DFT results

Task: estimate the DFT (r2SCAN) result for RhBO3 (P6_3/m).
Answer: fraction of the positive contribution to thermal expansion canceled by modes with negative Grüneisen parameters at room temperature (r2SCAN) 9 %